{"compound": "Ga₂CdZnCu₂S₆", "space_group": "P1, no. 1", "system": "(001) in-plane biaxial strain of -2.4%", "method": "HSE06", "calculated minimum direct band gap [eV]": 1.675, "hole effective mass (harmonic mean over directions) [m0]": 0.522, "energy relative to the unstrained structure [meV atom⁻¹]": 10.99, "average in-plane stress (σ_xx + σ_yy)/2 (tensile > 0) [GPa]": -3.727}
{"compound": "TlKO₂", "space_group": "R3̄m, no. 166", "system": "(112̄0) slab, film 6.9 angstroms in thickness", "method": "LAK", "calculated minimum direct band gap [eV]": 2.030}
{"compound": "Ga₃AlNa₄O₈", "space_group": "P1, no. 1", "method": "GW (G0W0@HSE06)", "calculated minimum direct band gap [eV]": 6.299}
{"compound": "B₃N₂As", "space_group": "P3m1, no. 156", "method": "GFN1-xTB (tight binding)", "calculated minimum direct band gap [eV]": 0.803}
{"compound": "rhombohedral BTO", "system": "(101̄0) in-plane biaxial strain of +3%", "method": "RS-DDH", "calculated minimum direct band gap [eV]": 4.796, "measured": "unstrained BaTiO3 (P4mm): smallest direct gap 3.05 eV (298 K, optical absorption)"}
{"compound": "Al₃PAs₂", "space_group": "Imm2, no. 44", "system": "(001) in-plane biaxial strain of +1.5%", "method": "TASK", "calculated minimum direct band gap [eV]": 2.581}
{"compound": "AlAgSiS₄", "space_group": "I4̄, no. 82", "system": "(001) in-plane biaxial strain of +1%", "method": "HSE06", "calculated minimum direct band gap [eV]": 4.287}
{"compound": "AsFCl₂", "space_group": "Cm, no. 8", "system": "pressure: 6 GPa", "method": "LDA", "calculated minimum direct band gap [eV]": 2.753}